First-principles data

With PBEsol, we obtain for the barium lithium aluminum sulfide BaLi2AlS4 (No. 23) a cell volume of 345.5 Å³, a number of formula units Z of 2 and a volume per atom of 21.59 Å³.
With PBEsol, we obtain for the tungsten vanadium carbide WVC2 (No. 25) a unit cell volume of 38.87 Å³, a number of formula units Z of 1 and a volume per atom of 9.717 Å³.
With r2SCAN+rVV10, we obtain for the scandium telluride ScTe4 (No. 124) a unit cell volume of 311.9 Å³ and a number of formula units Z of 2.
Calculations on the cesium cadmium telluride Cs2Cd3Te4 (No. 72) with B3LYP yield a unit cell volume (36 atoms) of 1547 Å³.
With PBEsol, we obtain for Fe3Sn2 intermetallic (No. 166) a volume of the conventional unit cell (hexagonal axes, 30 atoms) of 463.2 Å³.
With MACE-MPA-0 (machine-learned potential), we obtain for VRuRhZn intermetallic (No. 216) a conventional cell volume of 217.9 Å³ and a number of formula units Z of 4.
With PBE, we obtain for wurtzite AlSb (P63mc) a unit-cell volume of 121.0 Å³, a number of atoms in the cell of 4 and a volume per atom of 30.24 Å³.
Calculations on the cobalt nickel silicide CoNiSi4 (No. 166) with GFN1-xTB (tight binding) yield a volume of the conventional unit cell (hexagonal axes) of 255.3 Å³ and a number of formula units Z of 3.
Calculations on Sc2Co intermetallic (No. 140) with PBE0 yield a unit cell volume (Z = 4) of 235.7 Å³ and a volume per atom of 19.64 Å³.
Calculations on the lanthanum iridium telluride La2IrTe (No. 166) with r2SCAN yield a cell volume V (hexagonal axes) of 364.1 Å³, a number of atoms in the cell of 12 and a volume per atom of 30.34 Å³.
Calculations on HfVTiN3 (P3m1) with PBEsol yield a unit cell volume of 58.38 Å³ and a number of formula units Z of 1.
With WC, we obtain for the iron cobalt boride FeCoB2 (No. 11) a unit cell volume (Z = 2) of 61.20 Å³.
Calculations on the magnesium cobalt tin sulfide MgCoSnS3 (No. 62) with r2SCAN yield a unit cell volume (24 atoms) of 538.1 Å³ and a volume per atom of 22.42 Å³.
With r2SCAN+rVV10, we obtain for TiBi24Sb7Te48 (No. 8) a unit cell volume (160 atoms) of 5693 Å³ and a volume per atom of 35.58 Å³.
Calculations on the ruthenium silicide RuSi2 (No. 191) with PBE yield a unit cell volume of 40.45 Å³ and a number of atoms in the cell of 3.
With r2SCAN, we obtain for NiBr2 (nickel dibromide) (No. 205) (remark: not the ground state; doubtful) a unit cell volume (Z = 4) of 242.3 Å³ and a volume per atom of 20.20 Å³.
With r2SCAN+U, we obtain for MnMgGe2O6 (No. 146) a unit cell volume (hexagonal axes, Z = 3) of 291.6 Å³.
Calculations on the rubidium copper gold iodide Rb2CuAuI6 (No. 139) with PET-OMAD-S (machine-learned potential) yield a unit cell volume of 749.3 Å³ and a number of atoms in the cell of 20.
With MACE-MPA-0+D3(BJ) (machine-learned potential), we obtain for the zirconium hafnium oxide ZrHfO4 (No. 115) a unit cell volume (6 atoms) of 67.85 Å³ and a volume per atom of 11.31 Å³.
Calculations on the zinc nitride ZnN6 (No. 5) with PBEsol yield a unit cell volume of 392.0 Å³ and a number of atoms in the cell of 28.
Calculations on 2H-ScCuO2 (P63/mmc) with r2SCAN yield a cell volume V (Z = 2) of 102.6 Å³.
With r2SCAN, we obtain for InIrCo2Sc12Si2 (No. 71) a unit cell volume of 728.3 Å³ and a number of formula units Z of 2.
Calculations on chalcopyrite MgSiN2 (I-42d) with PBEsol (remark: doubtful: it relaxed to a cell whose proportions differ from the given one's by over 8%) yield a volume of the unit cell (16 atoms) of 169.8 Å³.
With MS2, we obtain for Ag3PO4 (silver(I) phosphate) (No. 121) a volume of the conventional unit cell of 227.6 Å³ and a number of formula units Z of 2.
With PBEsol, we obtain for the sodium lithium aluminum oxide NaLiAl2O4 (No. 20) a cell volume V of 371.4 Å³ and a number of formula units Z of 4.
With SevenNet-l3i5 (machine-learned potential), we obtain for Pt2Au intermetallic (No. 164) a unit cell volume (Z = 1) of 49.68 Å³ and a volume per atom of 16.56 Å³.
With r2SCAN+rVV10, we obtain for TiPdCu2 intermetallic (No. 59) a cell volume V (Z = 2) of 106.0 Å³ and a volume per atom of 13.25 Å³.
Calculations on the iridium copper boride Ir4Cu2B3 (No. 71) with r2SCAN yield a volume of the conventional unit cell (18 atoms) of 208.6 Å³.
Calculations on hexagonal gallium monophosphide with PBE+D3(BJ) yield a unit cell volume of 82.62 Å³ and a number of formula units Z of 2.
With r2SCAN+U, we obtain for the strontium manganese niobium oxide Sr3MnNb2O9 (No. 164) a unit cell volume of 199.3 Å³, a number of formula units Z of 1 and a volume per atom of 13.29 Å³.
With MACE-MPA-0 (machine-learned potential), we obtain for Ge2HfZrO6 (No. 6) a volume of the unit cell of 148.5 Å³, a number of formula units Z of 1 and a volume per atom of 14.85 Å³.
With r2SCAN+rVV10, we obtain for Ba6RhTe2I3 (C2/m) a volume of the conventional unit cell (Z = 2) of 999.6 Å³.